DFT results

r²SCAN with HSE06 band edges gives a tungsten dopant on an antimony site (WSb) in hexagonal perovskite MgBa$_{3}$Sb$_{2}$O$_{9}$ an unpaired-spin count for q = +1 of 0.00, an unpaired-spin count for q = 0 of 1 and an unpaired-spin count for q = -1 of 0.00.
DFT (r2SCAN) predicts that Ru$_{3}$NiP$_{4}$ (No. 6) (remark: metallic, and in good metals electrons carry most of the heat) has a Pugh's ratio B/G of 2.14, a longitudinal elastic wave velocity (v$_{l}$) of 6.57 km s⁻¹, a transverse acoustic velocity of 3.53 km s⁻¹, a mean acoustic wave velocity of 3.94 km s⁻¹, a Debye temperature of 495 K and a theoretical minimum κ$_{L}$ of 1.4 W m-1 K-1.
TM predicts that HgAg$_{2}$SiSTe$_{3}$ (No. 8) has an E$_{form}$ of -0.09 eV per atom.
DFT (r2SCAN) predicts that hcp gallium has a density of states N(E) averaged over approximately E$_{F}$ ± 0.2 eV of 0.370 states/eV per atom, an average electron speed at the Fermi level of 17.05 10⁵ m/s and an energy per atom referenced to the Pa$\bar{3}$ structure of -8.39 meV/atom.
rMS-RPBEl gives Pb5SnS5Te (P3m1) (-3% biaxial strain in the (11-20) plane) a density of states N(E) averaged over approximately E$_{F}$ ± 0.4 eV of 0.068 states/eV per atom.
DFT (r2SCAN) gives GaAuPt$_{2}$ (No. 123) an elastic modulus c$_{11}$ of 282 GPa, an elastic modulus c$_{12}$ of 159 GPa, an elastic modulus c$_{13}$ of 176 GPa, an elastic modulus c$_{33}$ of 283 GPa, an elastic modulus c$_{44}$ of 81.0 GPa and an elastic modulus c$_{66}$ of 83.9 GPa.
r²SCAN with HSE06 band edges predicts that a phosphorus dopant on a silicon site (PSi) in MgNa$_{2}$Si$_{5}$O$_{12}$ (No. 13) (4g site at (0.2, 0.34, 0.46), under growth conditions most favorable to the defect) has a formation energy with the Fermi level at midgap of 0.78 eV.
DFT-PBEsol gives SnInAg (No. 38) (remark: without LO-TO splitting) a highest-frequency Γ mode without LO–TO splitting of 126 cm-1.
DFT (r2SCAN) gives NbCu$_{2}$EuSr$_{2}$O$_{8}$ (No. 140) an effective mass of electrons of 24.00 m_e.
r²SCAN, at 300 K with vibrations gives Ta2Si (I4/mcm) an equilibrium volume at room temperature (r2SCAN + phonons) of 16.11 Å^3/atom.
DFT (r2SCAN) predicts that ZnGaAl2 (P4/mmm) has a Zn 3d orbital occupancy per atom of 9.9, a zinc 3d band centre (filled states only, Fermi level at zero) of -8.07 eV, a Ga 4s orbital occupancy per atom of 1.2, a gallium 4s band centre (filled states only, Fermi level at zero) of -5.62 eV, a Ga 4p orbital occupancy per atom of 2.0 and a gallium 4p band centre (filled states only, Fermi level at zero) of -4.68 eV.
DFT (r2SCAN) predicts that InPb$_{2}$LiO$_{6}$ (No. 146) has a volume of 12.8 Å^3/atom.